First-principles data

triclinic C12H9ClMnN8 [P-1] | r2SCAN+rVV10 | elastic constant (C24) -1.3 GPa | elastic constant (C25) 1.2 GPa | elastic constant (C26) -5.0 GPa | elastic constant (C34) 2.7 GPa | elastic constant (C35) 5.6 GPa | elastic constant (C36) -0.3 GPa
La6ZnSe5 [C2/m] | r2SCAN+rVV10 | field gradient Vzz (Zn) -0.32 ×10²¹ V/m² | field gradient's asymmetry (Zn) 0.18 | quadrupole coupling size (Zn) 0.943 MHz | highest NQR line (Zn) 0.281 MHz
tetragonal Au1 K2 O6 Pu1 [I4/mmm] | HSE06 | computed least direct gap 1.92 eV
triclinic Cu1 K2 O8 Se2 [P-1] | r2SCAN+U | formation energy -1.26 eV/atom
monoclinic Ag1 C1 N1 O1 [P2_1/m] | G0W0+BSE | binding energy of the lowest direct exciton 0.736 eV | refractive index at 589 nm with excitons 2.000
MnScN2 [C2/m] | r²SCAN | energy above hull 82 meV/atom | cohesive energy 5.51 eV/atom | density 5.13 g/cm³
trigonal Br9 Cs3 Mg1 Tl2 [P-3m1] | r2SCAN+rVV10 | states at the Fermi level per eV per atom of its element (Tl 6s) 0.11 | states at the Fermi level per eV per atom of its element (Tl 6p) 0.012 | states at the Fermi level per eV per atom of its element (Br 4p) 0.033
CrRh5 [P-62m], (10-10) surface, 4.0 Å film | LDA+SOC | net magnetic moment 0.26 μB/atom
orthorhombic Co2 O3 [Pbca], 600 K | r2SCAN+U | median free path (heat carriers) 45 nm | median speed (heat carriers) 4.9 km/s | median lifetime (heat carriers) 8.0 ps
orthorhombic F7 Li3 Ni2 [Cmc2_1] | r2SCAN+U | Neel temperature 35 K | mean field temperature 64 K | Curie Weiss temperature -64 K | magnon bandwidth 17 meV | fastest magnon speed 6.0 km/s
monoclinic Mg1 Ni1 O7 P2 [C2] | r2SCAN+U | volume 10.6 Å³/atom
Sc2RhAl [P4/mmm] | r²SCAN | permittivity at 633 nm (ε1) 0.34 | permittivity at 633 nm (ε2) 18
Co(0001)/LiNbO3(11−20) | r2SCAN+rVV10 with HSE06 band edges | electron barrier 1.05 eV
CaLa2Rh4As3 [P-4m2] | r²SCAN | shear modulus 38.4 GPa | Young's modulus 103 GPa | Poisson ratio 0.34 | density 8.08 g/cm³ | hydrostatic bulk modulus 106 GPa | universal anisotropy index 1.3
rhombohedral Fe5 Ni3 [R3m] | PBEsol+DMFT | largest lasting moment of a d shell in the paramagnet 2.045 μB | largest instantaneous moment of a d shell 2.479 μB
B20 CoSi [P2_13] | optB86b-vdW | lattice constant a 4.416 Å; vs experimental value: a = 4.44 Å (FeSi type (B20))
YbNiGa4 [Cmcm] | r²SCAN | states at the Fermi level 0.37 per eV per atom
rhombohedral In2 S1 Y2 [R-3m], ε_biax = -1% in the (0001) plane | r²SCAN | density of states within about 0.2 eV of the Fermi level 0.569 states/eV per atom | energy relative to the unstrained cell 1.419 meV/atom | mean in-plane stress, positive in tension -0.893 GPa
crystalline Re/HfO2 gate stack, with 7 O/nm² at the interface | r2SCAN with HSE06 band edges (remark: a learned potential made the glass; doubtful) | hole barrier 3.089 eV
monoclinic Pt6 Si5 [P2_1/m], 300 K | r²SCAN (remark: metallic, and in good metals electrons carry most of the heat; the lattice part leaves out scattering by electrons, so may be too high) | electronic thermal conductivity by Wiedemann Franz at 300 K (PBEsol) 17 W/(m K) | lattice thermal conductivity (a) 2.1 W/(m K) | lattice thermal conductivity (b) 2.1 W/(m K) | lattice thermal conductivity (c) 1.9 W/(m K)
rhombohedral Bi2 Hf3 Ta3 [R32], (11-23) slab | r²SCAN | surface energy 1.29 J/m2
tetragonal N3 Y1 Zr2 [P4/nmm] | PBEsol with the coupling to phonons | Sommerfeld coefficient γ 6.09 mJ/(mol K²)
rhombohedral Mo7 V1 [R-3m], neutral vacant vanadium site (Va_V), calculated in a cell of 32 atoms | HSE06 | density of states within about 0.4 eV of the Fermi level 0.467 states/eV per atom
HfTiO4 [P2/c], Hf vacancy, in the growth that favours it most | r2SCAN with HSE06 band edges | formation energy with Fermi level at valence band top (charge +3) 3.42 eV | formation energy with Fermi level at valence band top (charge +2) 4.54 eV | formation energy with Fermi level at valence band top (charge +1) 5.52 eV | formation energy with Fermi level at valence band top (charge 0) 6.90 eV | formation energy with Fermi level at valence band top (charge -1) 8.34 eV